[DFT (PBEsol)] Sr4MnRe3Si4 (I-42m) (remark: not the ground state): net moment per formula unit = 3.77 μB
[vdW-DF-cx] Ca5TeSe4 (I4/mmm): net moment per formula unit = 0.00 μB
[r2SCAN meta-GGA] CuPN2 (I-4m2): net moment per formula unit = 0.00 μB
[r2SCAN meta-GGA] Ti2PtAl3 (P6_3/mmc) (remark: another spin order may be lower): net moment per formula unit = 2.53 μB
[r2SCAN+rVV10] YSnGe (Cmcm): net moment per formula unit = 0.00 μB
[r2SCAN meta-GGA] RhTi2Se4 (C2/m): net moment per formula unit = 0.00 μB
[r2SCAN meta-GGA] Ca2VSi2O8 (P4bm) (remark: another spin order may be lower): net moment per formula unit = 1.00 μB
[HSEsol] pyrite-type manganese diselenide (remark: in its own antiferromagnetic order): net moment per formula unit = 0.00 μB
[r2SCAN meta-GGA] Er3Cu4Si4 (Immm) (remark: 4f moments left out): net moment per formula unit = 0.00 μB
[DFT (PBEsol)] TiVGe (P-62m): net moment per formula unit = 0.57 μB
[r2SCAN meta-GGA] La2ZnO4 (P-3m1): net moment per formula unit = 0.00 μB
[r2SCAN+U] Cs2NiPdF6 (P-3m1): net moment per formula unit = 0.00 μB
[r2SCAN+U] UBO4 (I4_1/amd): net moment per formula unit = 0.00 μB
[DFT (PBE)] CdScRe3N6 (R3): net moment per formula unit = 0.00 μB
[PBE+U] olivine lithium cobalt phosphate: net moment per formula unit = 0.00 μB
[r2SCAN meta-GGA] Cs2NiF6 (cesium hexafluoronickelate(IV)) (Fm-3m): net moment per formula unit = 0.00 μB
[r2SCAN+rVV10] Bi3AsTe3 (Pm): net moment per formula unit = 0.00 μB
[r2SCAN meta-GGA] KLiMgTe2 (P3m1): net moment per formula unit = 0.00 μB
[r2SCANh] body-centered cubic silver phosphate: net moment per formula unit = 0.00 μB
[r2SCAN meta-GGA] Sr2Cu(SeO3)3 (P-1): net moment per formula unit = 0.00 μB
[r2SCAN+U] monoclinic tungsten dioxide: net moment per formula unit = 0.00 μB
[DFT (PBE)] Na13Zn4As3 (P-6m2): net moment per formula unit = 0.00 μB
[r2SCAN+rVV10] Cs2In3Br9 (P321): net moment per formula unit = 0.00 μB
[r2SCAN meta-GGA] ScPuO4 (R-3m): net moment per formula unit = 3.0 μB
[r2SCAN+rVV10] MgZn(OH)4 (P-3m1): net moment per formula unit = 0.00 μB
[r2SCAN meta-GGA] SnSiO4 (I4_1/a): net moment per formula unit = 0.00 μB
[r2SCAN+rVV10] Be3Te2Cl2 (I-42d): net moment per formula unit = 0.00 μB
[r2SCAN meta-GGA] YFeGa5 (P4/mmm): net moment per formula unit = 0.00 μB
[r2SCAN meta-GGA] LaAgAs2 (Pnma): net moment per formula unit = 0.00 μB
[r2SCAN meta-GGA] Ce7Ni3 (P6_3mc) (remark: in its own antiferromagnetic order): net moment per formula unit = 0.00 μB
[AM05] Fe2Mo3O8 (P6_3mc) (remark: in its own antiferromagnetic order): net moment per formula unit = 0.00 μB
[r2SCAN meta-GGA] MnCo4Al8 (I4/mmm): net moment per formula unit = 5.56 μB